Simulation summary

We ran r²SCAN on Ag7Au3Sn [P3m1] and found that its states at the Fermi level per eV per atom of its element (Ag 4d) is 0.039, its states at the Fermi level per eV per atom of its element (Au 5d) is 0.071, its states at the Fermi level per eV per atom of its element (Sn 5s) is 0.10 and its states at the Fermi level per eV per atom of its element (Sn 5p) is 0.52.
We ran r²SCAN on Pt2Ga13 [P-1] and found that its states at the Fermi level per eV per atom of its element (Pt 5d) is 0.14, its states at the Fermi level per eV per atom of its element (Ga 4s) is 0.071 and its states at the Fermi level per eV per atom of its element (Ga 4p) is 0.24.
We ran r²SCAN on Y2MgZr3N6 [C2/m] and found that its states at the Fermi level per eV per atom of its element (Y 4d) is 0.30, its states at the Fermi level per eV per atom of its element (Zr 4d) is 0.42 and its states at the Fermi level per eV per atom of its element (N 2p) is 0.077.
We ran r²SCAN on Ca3Cu4Sn7 [C2/m] and found that its states at the Fermi level per eV per atom of its element (Ca 3d) is 0.26, its states at the Fermi level per eV per atom of its element (Cu 3d) is 0.071, its states at the Fermi level per eV per atom of its element (Sn 5s) is 0.050 and its states at the Fermi level per eV per atom of its element (Sn 5p) is 0.31.
We ran r²SCAN on Ba2Au6InGa [C2/m] and found that its states at the Fermi level per eV per atom of its element (Ba 5d) is 0.44, its states at the Fermi level per eV per atom of its element (Au 5d) is 0.063, its states at the Fermi level per eV per atom of its element (In 5s) is 0.067, its states at the Fermi level per eV per atom of its element (In 5p) is 0.55, its states at the Fermi level per eV per atom of its element (Ga 4s) is 0.086 and its states at the Fermi level per eV per atom of its element (Ga 4p) is 0.50.
When TiPdPt6 [P4/mmm] is calculated with r²SCAN, the states at the Fermi level per eV per atom of its element (Ti 3d) is 0.39, the states at the Fermi level per eV per atom of its element (Pd 4d) is 0.62 and the states at the Fermi level per eV per atom of its element (Pt 5d) is 0.94.
We ran r²SCAN on LaPdCuAl [R3m] and found that its states at the Fermi level per eV per atom of its element (La 5d) is 0.95, its states at the Fermi level per eV per atom of its element (La 4f) is 0.098, its states at the Fermi level per eV per atom of its element (Pd 4d) is 0.24, its states at the Fermi level per eV per atom of its element (Cu 3d) is 0.13 and its states at the Fermi level per eV per atom of its element (Al 3p) is 0.80.
When ScRhSi3 [Cmmm] is calculated with r²SCAN, the states at the Fermi level per eV per atom of its element (Sc 3d) is 0.71, the states at the Fermi level per eV per atom of its element (Rh 4d) is 0.35 and the states at the Fermi level per eV per atom of its element (Si 3p) is 0.23.
When La5NiGa2 [Pbam] is calculated with r²SCAN, the states at the Fermi level per eV per atom of its element (La 5d) is 0.92, the states at the Fermi level per eV per atom of its element (La 4f) is 0.10, the states at the Fermi level per eV per atom of its element (Ni 3d) is 0.29, the states at the Fermi level per eV per atom of its element (Ga 4s) is 0.024 and the states at the Fermi level per eV per atom of its element (Ga 4p) is 0.68.
We ran r²SCAN on SmNiGa [Pnma] and found that its states at the Fermi level per eV per atom of its element (Sm 5d) is 0.63, its states at the Fermi level per eV per atom of its element (Ni 3d) is 0.40, its states at the Fermi level per eV per atom of its element (Ga 4s) is 0.031 and its states at the Fermi level per eV per atom of its element (Ga 4p) is 0.55.
When Cr3NiSb4 [P-3m1] is calculated with r²SCAN, the states at the Fermi level per eV per atom of its element (Cr 3d) is 0.26, the states at the Fermi level per eV per atom of its element (Ni 3d) is 0.23, the states at the Fermi level per eV per atom of its element (Sb 5s) is 0.031 and the states at the Fermi level per eV per atom of its element (Sb 5p) is 0.19.
When V5Mo4Re [P4/mmm] is calculated with r²SCAN, the states at the Fermi level per eV per atom of its element (V 3d) is 0.48, the states at the Fermi level per eV per atom of its element (Mo 4d) is 0.40 and the states at the Fermi level per eV per atom of its element (Re 5d) is 0.24.
We ran r²SCAN on Pd3GeSe [Pmc21] and found that its states at the Fermi level per eV per atom of its element (Pd 4d) is 0.36, its states at the Fermi level per eV per atom of its element (Ge 4s) is 0.079, its states at the Fermi level per eV per atom of its element (Ge 4p) is 0.49 and its states at the Fermi level per eV per atom of its element (Se 4p) is 0.63.
When SnBi [Imm2] is calculated with r2SCAN+rVV10, the states at the Fermi level per eV per atom of its element (Sn 5s) is 0.11, the states at the Fermi level per eV per atom of its element (Sn 5p) is 0.39, the states at the Fermi level per eV per atom of its element (Bi 6s) is 0.044 and the states at the Fermi level per eV per atom of its element (Bi 6p) is 0.49.
We ran r²SCAN on TaVGe [Pnma] and found that its states at the Fermi level per eV per atom of its element (Ta 5d) is 0.45, its states at the Fermi level per eV per atom of its element (V 3d) is 0.57, its states at the Fermi level per eV per atom of its element (Ge 4s) is 0.005 and its states at the Fermi level per eV per atom of its element (Ge 4p) is 0.054.
When ScRh3In2 [Cmmm] is calculated with r²SCAN, the states at the Fermi level per eV per atom of its element (Sc 3d) is 0.23, the states at the Fermi level per eV per atom of its element (Rh 4d) is 0.32, the states at the Fermi level per eV per atom of its element (In 5s) is 0.021 and the states at the Fermi level per eV per atom of its element (In 5p) is 0.17.
We ran r2SCAN+rVV10 on Y6GaSb2 [P-62m] and found that its states at the Fermi level per eV per atom of its element (Y 4d) is 0.92, its states at the Fermi level per eV per atom of its element (Ga 4s) is 0.036, its states at the Fermi level per eV per atom of its element (Ga 4p) is 0.22, its states at the Fermi level per eV per atom of its element (Sb 5s) is 0.007 and its states at the Fermi level per eV per atom of its element (Sb 5p) is 0.088.
When In6IrSe2S [P1] is calculated with r2SCAN+rVV10, the states at the Fermi level per eV per atom of its element (In 5s) is 0.11, the states at the Fermi level per eV per atom of its element (In 5p) is 0.16, the states at the Fermi level per eV per atom of its element (Ir 5d) is 0.39, the states at the Fermi level per eV per atom of its element (Se 4p) is 0.13 and the states at the Fermi level per eV per atom of its element (S 3p) is 0.12.
We ran r²SCAN on Ru4GaAl3 [Pmmm] and found that its states at the Fermi level per eV per atom of its element (Ru 4d) is 1.36, its states at the Fermi level per eV per atom of its element (Ga 4s) is 0.009, its states at the Fermi level per eV per atom of its element (Ga 4p) is 0.14 and its states at the Fermi level per eV per atom of its element (Al 3p) is 0.15.
We ran r²SCAN on CaRh2Ge [P63/mmc] and found that its states at the Fermi level per eV per atom of its element (Ca 3d) is 0.21, its states at the Fermi level per eV per atom of its element (Rh 4d) is 0.57, its states at the Fermi level per eV per atom of its element (Ge 4s) is 0.044 and its states at the Fermi level per eV per atom of its element (Ge 4p) is 0.44.
When Ag6InBi [Pmm2] is calculated with r²SCAN, the states at the Fermi level per eV per atom of its element (Ag 4d) is 0.048, the states at the Fermi level per eV per atom of its element (In 5s) is 0.083, the states at the Fermi level per eV per atom of its element (In 5p) is 0.57, the states at the Fermi level per eV per atom of its element (Bi 6s) is 0.026 and the states at the Fermi level per eV per atom of its element (Bi 6p) is 0.56.
When BaIr2Zn3 [Cmcm] is calculated with r²SCAN, the states at the Fermi level per eV per atom of its element (Ba 5d) is 0.56, the states at the Fermi level per eV per atom of its element (Ir 5d) is 0.94 and the states at the Fermi level per eV per atom of its element (Zn 3d) is 0.024.
When SrCaRuO4 [I4mm] is calculated with r²SCAN, the states at the Fermi level per eV per atom of its element (Sr 4d) is 0.029, the states at the Fermi level per eV per atom of its element (Ca 3d) is 0.030, the states at the Fermi level per eV per atom of its element (Ru 4d) is 1.06 and the states at the Fermi level per eV per atom of its element (O 2p) is 0.12.
We ran r2SCAN+rVV10 on AuNb4Te8 [R-3m] and found that its states at the Fermi level per eV per atom of its element (Au 5d) is 0.12, its states at the Fermi level per eV per atom of its element (Nb 4d) is 1.24, its states at the Fermi level per eV per atom of its element (Te 5s) is 0.012 and its states at the Fermi level per eV per atom of its element (Te 5p) is 0.26.
We ran r²SCAN on Sc2TiNi2 [Immm] and found that its states at the Fermi level per eV per atom of its element (Sc 3d) is 0.89, its states at the Fermi level per eV per atom of its element (Ti 3d) is 1.54 and its states at the Fermi level per eV per atom of its element (Ni 3d) is 0.36.
When Ca6In5N [R-3c] is calculated with r²SCAN, the states at the Fermi level per eV per atom of its element (Ca 3d) is 0.39, the states at the Fermi level per eV per atom of its element (In 5s) is 0.022, the states at the Fermi level per eV per atom of its element (In 5p) is 0.55 and the states at the Fermi level per eV per atom of its element (N 2p) is 0.050.
We ran r²SCAN on Ba2Nb5O9 [P4/mmm] and found that its states at the Fermi level per eV per atom of its element (Ba 5d) is 0.020, its states at the Fermi level per eV per atom of its element (Nb 4d) is 0.39 and its states at the Fermi level per eV per atom of its element (O 2p) is 0.028.
When YMg7Ag5 [Imm2] is calculated with r²SCAN, the states at the Fermi level per eV per atom of its element (Y 4d) is 1.92 and the states at the Fermi level per eV per atom of its element (Ag 4d) is 0.041.
We ran r²SCAN on CaPtGa3 [I4mm] and found that its states at the Fermi level per eV per atom of its element (Ca 3d) is 0.30, its states at the Fermi level per eV per atom of its element (Pt 5d) is 0.25, its states at the Fermi level per eV per atom of its element (Ga 4s) is 0.055 and its states at the Fermi level per eV per atom of its element (Ga 4p) is 0.33.
When La6Ag5Sb [Immm] is calculated with r²SCAN, the states at the Fermi level per eV per atom of its element (La 5d) is 1.39, the states at the Fermi level per eV per atom of its element (La 4f) is 0.11, the states at the Fermi level per eV per atom of its element (Ag 4d) is 0.081, the states at the Fermi level per eV per atom of its element (Sb 5s) is 0.019 and the states at the Fermi level per eV per atom of its element (Sb 5p) is 0.20.
When CaAg4Ga [F-43m] is calculated with r²SCAN, the states at the Fermi level per eV per atom of its element (Ca 3d) is 0.31, the states at the Fermi level per eV per atom of its element (Ag 4d) is 0.045, the states at the Fermi level per eV per atom of its element (Ga 4s) is 0.066 and the states at the Fermi level per eV per atom of its element (Ga 4p) is 1.05.
When RhPtAgIn [F-43m] is calculated with r²SCAN, the states at the Fermi level per eV per atom of its element (Rh 4d) is 0.35, the states at the Fermi level per eV per atom of its element (Pt 5d) is 0.11, the states at the Fermi level per eV per atom of its element (Ag 4d) is 0.062, the states at the Fermi level per eV per atom of its element (In 5s) is 0.029 and the states at the Fermi level per eV per atom of its element (In 5p) is 0.14.